{"compound": "In2MoO6(100)", "space_group": "P4_2/mnm, No. 136", "system": "terminated by O over 2 O, from the bulk band edges", "method": "r2SCAN", "VBM depth below vacuum [eV]": 7.8}
{"compound": "Cs3Cr2Br9(10-11)", "space_group": "P6_3/mmc, No. 194", "system": "terminated by Br over Cs, from the bulk band edges", "method": "r2SCAN+U+rVV10", "VBM depth below vacuum [eV]": 6.2}
{"compound": "C18H32MnN2O8P2(111)", "space_group": "P-1, No. 2", "system": "terminated by a half-occupied layer of H over H, from the bulk band edges", "method": "r2SCAN+rVV10", "VBM depth below vacuum [eV]": 3.9}
{"compound": "Sr2YNbO6", "space_group": "P21/c", "system": "(001) surface, ending in O over 2 Sr, from the bulk band edges", "method": "HSE06", "VBM depth below vacuum [eV]": 5.2}
{"compound": "Ga7AlP8(110)", "space_group": "F-43m, No. 216", "system": "terminated by Ga4P4 over Ga3AlP4, from the bulk band edges", "method": "r2SCAN", "VBM depth below vacuum [eV]": 5.6}
{"compound": "La3Y13O24(21-1)", "space_group": "C2, No. 5", "system": "terminated by 2 O over O, from the bulk band edges", "method": "HSE06", "VBM depth below vacuum [eV]": 6.5}
{"compound": "Ca2ZrO4(111)", "space_group": "Pbam, No. 55", "system": "terminated by 2 O over CaO, from the bulk band edges", "method": "r2SCAN", "VBM depth below vacuum [eV]": 5.3}
{"compound": "HP-bismuth trioxide(10-10)", "system": "terminated by O over O and BiO, from the bulk band edges", "method": "r2SCAN", "VBM depth below vacuum [eV]": 5.2}
{"compound": "AlSb3O6(010)", "space_group": "Cmc2_1, No. 36", "method": "r2SCAN", "VBM depth below vacuum [eV]": 6.4}
{"compound": "MgCd4Se5(11-20)", "space_group": "P3m1, No. 156", "method": "r2SCAN", "VBM depth below vacuum [eV]": 6.1}
{"compound": "CuAlGeS4(001)", "space_group": "I-4, No. 82", "system": "terminated by Ge over 2 S, from the bulk band edges", "method": "HSE06", "VBM depth below vacuum [eV]": 5.8}
{"compound": "Cd2SnGeP4(001)", "space_group": "I-4, No. 82", "system": "terminated by a half-occupied layer of P over CdGe, from the bulk band edges", "method": "r2SCAN", "VBM depth below vacuum [eV]": 5.5}